{"compound": "rhombohedral cadmium aluminum bismuth telluride CdAlBiTe", "space_group": "No. 160", "method": "r2SCAN+rVV10 and r2SCAN", "Froehlich coupling parameter of the electron polaron": 0.070, "electron-polaron binding energy Eb [meV]": 1.7, "polaron effective mass m*p (electron) [m_e]": 0.033, "αh": 0.212, "E_bind of the hole polaron [meV]": 5.0, "hole polaron effective mass [m_e]": 0.36}